crystal & symmetry & case & method & result \\
\hline
BaCaGa4O8 & Imm2 & Ga on Ca's site & r2SCAN with HSE06 band edges & (+/-) transition level above the valence band 3.97 eV; (+/-) transition level below the conduction band 0.95 eV \\
Sr2ZrO4 & Pbam & Nb on Zr's site & r2SCAN with HSE06 band edges & acceptor ionization energy (0/-) 4.91 eV; (0/-) acceptor level below the conduction band 0.20 eV \\